{"compound": "V6PtGe", "space_group": "Pm-3", "method": "DFT-r2SCAN", "unit cell volume [Å³]": 108.8, "number of atoms in the cell": 8}